* Zn3NpP3 (P63/mmc): r²SCAN states at the Fermi level per eV per atom of its element (Np 6d) 0.17, states at the Fermi level per eV per atom of its element (Np 5f) 0.10, states at the Fermi level per eV per atom of its element (Zn 3d) 0.003, states at the Fermi level per eV per atom of its element (P 3p) 0.043
* C20H30MnN16O4S2 (P-1): r²SCAN+rVV10 magnetic moment 0.07 μB/atom
* NiRuIr (Ama2): r²SCAN field gradient Vzz (Ni) 1.67 ×10²¹ V/m², field gradient's asymmetry (Ni) 0.00, quadrupole coupling size (Ni) 6.53 MHz, highest NQR line (Ni) 3.27 MHz, field gradient Vzz (Ru) -1.96 ×10²¹ V/m², field gradient's asymmetry (Ru) 0.53
* InCe2Br8 (C2/m): r²SCAN+U field gradient Vzz (In) -7.02 ×10²¹ V/m², field gradient's asymmetry (In) 0.54, quadrupole coupling size (In) 131 MHz, highest NQR line (In) 21.3 MHz
* BaPd5 (P6/mmm): r²SCAN, for the best-conducting or the mean polarisation (remark: above a zero of ε1 at 0.98 eV that is too damped to count) energy of the lowest plasmon for the best-conducting or the mean polarisation 7.39 eV
* Ba6TeSe3S2 (C2/m): r²SCAN and r²SCAN+rVV10 electronic permittivity 4.80, ionic permittivity 7.98, refractive index 2.19, birefringence 0.005, reflectance below the gap 0.139, electronic polarisability 57.8 Å³ per formula unit
* ScMgB4 (P6/mmm): r²SCAN interband ε2 (0.5 eV) 9.4, interband ε2 (0.75 eV) 10, interband ε2 (1 eV) 8.1, interband ε2 (1.25 eV) 6.9, interband ε2 (1.5 eV) 6.4, interband ε2 (2 eV) 9.4
* rhenium ditelluride (P-1): HSE06 computed least direct gap 1.26 eV